DFT results

rhombohedral Al2B3P5 [R3m] by MACE-MPA-0 (machine-learned potential) → unit-cell volume (hexagonal axes) 445.4 Å³, number of formula units Z 3
IrPt2CoAl4 [Cmmm] by SevenNet-l3i5 (machine-learned potential) → unit-cell volume 220.4 Å³, number of atoms in the cell 16
Sn3GeSi2N8 [Pm] by MACE-MPA-0 (machine-learned potential) → volume of the unit cell 193.6 Å³, number of atoms in the cell 14
trigonal Li2SnSe3 [P-31m] by r2SCAN+rVV10 → volume of the conventional unit cell (12 atoms) 248.2 Å³
tetragonal Au2In3Ag [P-4m2] by DFT-r2SCAN → cell volume V (6 atoms) 137.1 Å³
hexagonal ThFePb [P-62m] by DFT-r2SCAN → unit cell volume (Z = 3) 210.5 Å³
TaTiSi [P-62m] by DFT-r2SCAN → cell volume 141.1 Å³, number of atoms in the cell 9
V5Si3B [P63/mcm] by DFT-PBE → unit cell volume 217.6 Å³, number of atoms in the cell 18
orthorhombic K2PdSb2 [Cmcm] by DFT-r2SCAN → cell volume V (Z = 4) 628.0 Å³, volume per atom 31.40 Å³
hexagonal Ti4SiC2Sb [P-6m2] by DFT (LDA) → conventional cell volume (Z = 1) 105.8 Å³
orthorhombic SbSOF9 [Pnma] by r2SCAN+rVV10 → conventional cell volume 698.9 Å³, number of atoms in the cell 48
TiZr2TaSi4 [Pmmm] by DFT-PBEsol → unit-cell volume (Z = 1) 128.8 Å³
tetragonal CrPdPt2 [P4/mmm] by MACE-MPA-0 (machine-learned potential) → volume of the conventional unit cell 60.28 Å³, number of atoms in the cell 4
trigonal Cd3Zn3S2Se4 [P3m1] by DFT-r2SCAN → unit cell volume (12 atoms) 295.0 Å³, volume per atom 24.58 Å³
orthorhombic MgSc2O4 [Cmce] by DFT-HSE06 → conventional cell volume 322.1 Å³, number of atoms in the cell 28, volume per atom 11.50 Å³
SrAg2Se2 [P-3m1] by DFT-r2SCAN → unit cell volume 124.3 Å³, number of formula units Z 1
tetragonal copper(I) antimonide (Cu3Sb) [I4/mmm] by DFT-HSE06 → unit-cell volume (Z = 2) 119.3 Å³, volume per atom 14.92 Å³
rhombohedral Zr2RuNiSi2 [R-3m] by DFT-PBEsol → cell volume V (hexagonal axes) 310.6 Å³, number of formula units Z 3
tetragonal ScIn3Te4 [I-42m] by MACE-MPA-0 (machine-learned potential) → unit-cell volume 534.6 Å³, number of atoms in the cell 16
monoclinic CuNiCoSnS4 [Cm] by r2SCAN+rVV10 → volume of the conventional unit cell (128 atoms) 2138 Å³
hexagonal CsLi3Ba4Sb3 [P-6m2] by r2SCAN+rVV10 → cell volume V (Z = 1) 451.5 Å³, volume per atom 41.05 Å³
Hf2TaS5Te [P3m1] by r2SCAN+D3(BJ) → unit-cell volume 202.1 Å³, number of formula units Z 1
monoclinic Cd2Mg6S7Se [Cm] by DFT-PBEsol → conventional cell volume 752.6 Å³, number of formula units Z 2, volume per atom 23.52 Å³
cubic Sc4AsP3 [Pm-3m] by DFT (LDA) → unit-cell volume 144.3 Å³, number of formula units Z 1, volume per atom 18.03 Å³
monoclinic Sn3GeSSe7 [Pm] by PBE+D3(BJ) → unit cell volume 292.9 Å³, number of formula units Z 1
cubic ZrNiCuAl [F-43m] by DFT-PBEsol → volume of the unit cell 228.0 Å³, number of atoms in the cell 16, volume per atom 14.25 Å³
monoclinic Cs2ScBiTe4 [P2/m] by DFT-PBEsol → unit-cell volume (8 atoms) 297.7 Å³, volume per atom 37.21 Å³
Hf2CoPt3Si4 [C222] by DFT-PBE → cell volume V (20 atoms) 308.5 Å³, volume per atom 15.42 Å³
rhombohedral Ce15B8N25 [R-3c] by DFT (LDA) → conventional cell volume (hexagonal axes, Z = 6) 3413 Å³
cubic TaGe [P2_13] by DFT-r2SCAN → unit cell volume (Z = 4) 133.4 Å³
3R-LaCuO2 by DFT-PBEsol → cell volume V (hexagonal axes, Z = 3) 212.2 Å³
tetragonal WMoGeSi3 [P4mm] by MACE-MPA-0 (machine-learned potential) → volume of the conventional unit cell 83.41 Å³, number of formula units Z 1